Calculated properties

Formula & Symmetry & Method & Absorption of a small sphere in water (400 to 700 nm) [μm²/μm³] & Absorption of a small sphere in water (700 to 1350 nm) [μm²/μm³] \\
\hline
La3Zn4Ga4 & Immm & r2SCAN & 16 & 6.7 \\
Mo2GeB & P63/mmc & r2SCAN & 13 & 5.0 \\
Ni7P3 & R-3 & r2SCAN & 18 & 5.4 \\
VNi2Pt & I4/mmm & r2SCAN & 7.2 & 2.6 \\
ZrRhIn2 & I4/mmm & r2SCAN & 12 & 3.8 \\
AuBi & P63/mmc & r2SCAN+rVV10 & 17 & 3.1 \\
Nb12Sn3Bi & Pmmm & r2SCAN & 11 & 4.0 \\
Ti2CrRu & P4/mmm & r2SCAN & 7.4 & 5.2 \\
NbCoNiZn & F-43m & r2SCAN & 9.1 & 2.5 \\
LaMg5 & Cmmm & r2SCAN & 16 & 4.0 \\
CoPtZnAl & F-43m & r2SCAN & 20 & 4.4 \\
YPdCuGe2 & I-4m2 & r2SCAN & 19 & 7.6 \\